Compound  Space group  System  Method  Remark  ΔH_f (E_F = E_VBM + E_g/2) [eV]
InBi3Se6  R3m  point defect V_Se, Wyckoff 3a (0, 0, 0.41), at the chemical potential limit that most favors the defect  r²SCAN+rVV10 with HSE06 band edges  further charges may be stable  0.93
Li3TlTiS4  P-43m  Tl on Li's site, in the growth that favours it most  r²SCAN+rVV10 with HSE06 band edges  further charges may be stable  0.31
Mg2NF  I41/amd  Al on Mg's site, in the growth that favours it most  r²SCAN with HSE06 band edges  -  0.52
InAl2P3  Cc  P on Al's site, site 4a at 0.0 0.42 1, in the growth that favours it most  r²SCAN with HSE06 band edges  -  1.70
K6Si2O7  P21/c  As on Si's site, in the growth that favours it most  r²SCAN with HSE06 band edges  -  1.00
δ-germanium disulphide  I41/acd  point defect Ge_i, growth conditions giving the lowest defect formation energy  r²SCAN+rVV10 with HSE06 band edges  further charges may be stable  1.88
calcite-type InBO3  R-3c  In vacancy, in the growth that favours it most  r²SCAN with HSE06 band edges  further charges may be stable  5.32
TiGeO4  Cmmm  point defect Nd_Ti, growth conditions giving the lowest defect formation energy  r²SCAN with HSE06 band edges  -  4.03
Li2PtI6O18  P3  point defect V_Li, 1b: 1/3, 2/3, 0.45, μ_i fixed by equilibrium with the host's decomposition phases  r²SCAN with HSE06 band edges  further charges may be stable  0.56
Mg3HgS4  P-43m  Hg on Mg's site, in the growth that favours it most  r²SCAN with HSE06 band edges  -  0.08
cuprite red copper oxide  -  point defect V_O, growth conditions giving the lowest defect formation energy  r²SCAN with HSE06 band edges  further charges may be stable  0.54
Mg2SnSiAs4  I-4  Li on Mg's site, site 2c at 0 0.5 0.25, in the growth that favours it most  r²SCAN+rVV10 with HSE06 band edges  -  0.37
Ca3MgO4  Cmmm  Cl on O's site, site 4h at 0.26 0 0.5, in the growth that favours it most  r²SCAN with HSE06 band edges  further charges may be stable  0.40
zinc carbodiimide (ZnCN2)  I-42d  point defect In_Zn, host decomposition products as atomic reservoirs  r²SCAN with HSE06 band edges  -  1.33
ZrBaN2  P4/nmm  point defect O_N, 2c site at fractional coordinates (0.25, 0.25, 0.68), growth optimized for forming this defect  r²SCAN with HSE06 band edges  -  -0.85
Ag2TeS3  Cc  point defect V_S, Wyckoff 4a (0.26, 0.46, 0.68), at the chemical potential limit that most favors the defect  r²SCAN with HSE06 band edges  further charges may be stable  0.72
silicon oxide phosphate (Si5O(PO4)6)  R-3  point defect B_Si, 6c site at fractional coordinates (0, 0, 0.43), growth optimized for forming this defect  r²SCAN with HSE06 band edges  further charges may be stable  -0.20
orthorhombic tin selenide  Pnma  thulium substitutional on tin, growth conditions giving the lowest defect formation energy  r²SCAN+rVV10 with HSE06 band edges  -  1.08
C12H16CaK2N12O16  C2/m  point defect Li_Ca, host decomposition products as atomic reservoirs  r²SCAN+rVV10 with HSE06 band edges  further charges may be stable  0.77
Zn2Si2As3P  C2  point defect V_P, growth conditions giving the lowest defect formation energy  r²SCAN with HSE06 band edges  further charges may be stable  2.29
barium monotelluride (BaTe)  P63/mmc  point defect N_Te, growth conditions giving the lowest defect formation energy  r²SCAN+rVV10 with HSE06 band edges  further charges may be stable  2.36
wurtzite CdSe  P63mc  Br on Se's site, in the growth that favours it most  r²SCAN+rVV10 with HSE06 band edges  further charges may be stable  -0.22
luzonite AlGa3As4  -  point defect H_i, growth conditions giving the lowest defect formation energy  r²SCAN with HSE06 band edges  -  2.16
Cs3IO5  Cmcm  point defect V_O, 8g, (x, y, z) = (0.19, 0.75, 0.25), μ_i fixed by the compound's decomposition phases  r²SCAN with HSE06 band edges  further charges may be stable  0.40
Bi2S6O21  P-1  point defect N_O, 2i site at (0.27, 0.72, 0.44), under the growth conditions most favorable for the defect  r²SCAN+rVV10 with HSE06 band edges  -  2.07
NbGaSr2O6  I4/m  point defect Li_Sr, growth conditions giving the lowest defect formation energy  r²SCAN with HSE06 band edges  further charges may be stable  0.86
NdBi2O4Br  P4/mmm  interstitial H, in the growth that favours it most  r²SCAN with HSE06 band edges  -  -0.05
pyrite-type platinum dinitride  -  point defect O_N, host decomposition products as atomic reservoirs  r²SCAN with HSE06 band edges  -  1.07
post-aragonite barium carbonate  -  point defect Cl_O, Wyckoff position 4e (0.25, 0.55, 0.63), at the chemical potential limit most favorable to the defect  r²SCAN with HSE06 band edges  further charges may be stable  3.58
hexagonal trilithium phosphide  -  point defect Zn_Li, Wyckoff site 2b, x = 0, y = 0, z = 0.25, growth conditions minimizing the defect formation energy  r²SCAN with HSE06 band edges  -  -0.17
Bi2Ca4O  I4/mmm  point defect C_Bi, growth conditions giving the lowest defect formation energy  r²SCAN+rVV10 with HSE06 band edges  -  2.30
calcium silicon nitride (CaSiN2)  Pbca  point defect Al_Si, 8c site at fractional coordinates (0.18, 0.23, 0.44), growth optimized for forming this defect  r²SCAN with HSE06 band edges  further charges may be stable  0.47